Compound	Space group	Method	Remark	Result
AgBiS2	R-3m	PET-OMat-S+D3(BJ) (machine-learned potential)	-	cell volume V (hexagonal axes) 336.4 Å³; number of formula units Z 3
ZrWTa₂C₄	P1̄, No. 2	MACE-MPA-0 (machine-learned potential)	-	cell volume V 91.25 Å³; number of atoms in the cell 8
K₃Ir₉In₃Sn₈	R32, No. 155	r2SCAN meta-GGA	-	cell volume V (hexagonal axes, 69 atoms) 1666 Å³
SrZnAsI	Pmm2, No. 25	MACE-MPA-0 (machine-learned potential)	doubtful: it relaxed to a cell whose proportions differ from the given one's by over 8%	cell volume V 158.7 Å³; number of atoms in the cell 4
La₂₃GdO₃₁Cl₈F	Cm, No. 8	r2SCAN meta-GGA	-	cell volume V 2560 Å³; number of formula units Z 2
BaPtAu₄	Cmmm, No. 65	r2SCAN meta-GGA	-	cell volume V (12 atoms) 258.3 Å³; volume per atom 21.52 Å³
MoGa₂	Fddd, No. 70	r2SCAN meta-GGA	-	cell volume V 363.4 Å³; number of atoms in the cell 24; volume per atom 15.14 Å³
RbGeSbS₄	P2₁/c, No. 14	r²SCAN+rVV10	-	cell volume V (Z = 4) 768.0 Å³
Zr₂TaSe₆	R3̄, No. 148	r²SCAN+D3(BJ)	-	cell volume V (hexagonal axes) 651.7 Å³; number of atoms in the cell 27
Sr5Nb4O15	P-3c1	DFT (PBEsol)	-	cell volume V 629.3 Å³; number of atoms in the cell 48; volume per atom 13.11 Å³
CsNaZnS₂	I4̄m2, No. 119	LDA+U	-	cell volume V 235.8 Å³; number of atoms in the cell 10
CsCl-type PtZr	-	DFT (PBEsol)	-	cell volume V (2 atoms) 36.33 Å³; volume per atom 18.17 Å³
Cs₂GeF₆ (caesium hexafluorogermanate)	Fm3̄m, No. 225	r2SCAN meta-GGA	-	cell volume V 727.6 Å³; number of atoms in the cell 36; volume per atom 20.21 Å³
GaN (gallium(III) nitride)	-	DFT (PBE)	-	cell volume V 47.00 Å³; number of formula units Z 2
AcPtAl	Pnma, No. 62	r2SCAN meta-GGA	-	cell volume V 290.6 Å³; number of atoms in the cell 12
NbWCN	P3m1, No. 156	DFT (PBE)	-	cell volume V 43.19 Å³; number of formula units Z 1; volume per atom 10.80 Å³
Ca2NiGe2	C2/m	MACE-MPA-0 (machine-learned potential)	-	cell volume V (Z = 4) 421.0 Å³
Ag2S	P4/nmm	r²SCAN+D4	-	cell volume V 130.6 Å³; number of atoms in the cell 6
Nb3WTe6Se2	Imm2	vdW-DF3-opt2	-	cell volume V (Z = 2) 589.2 Å³; volume per atom 24.55 Å³
Ga₄TeSeS₂	Cm, No. 8	MACE-MPA-0+D3(BJ) (machine-learned potential)	-	cell volume V 387.8 Å³; number of formula units Z 2
Ba₅Ru₂O₉I₂	P6₃/mmc, No. 194	r2SCAN meta-GGA	-	cell volume V (Z = 2) 808.6 Å³
LiIrO₃	R3c, No. 161	DFT (PBEsol)	-	cell volume V (hexagonal axes, 30 atoms) 287.1 Å³; volume per atom 9.570 Å³
LuMn2C2	Fddd	r2SCAN meta-GGA	-	cell volume V 440.9 Å³; number of atoms in the cell 40
GeSi₇C₈	P3m1, No. 156	SevenNet-0 (machine-learned potential)	-	cell volume V (16 atoms) 171.4 Å³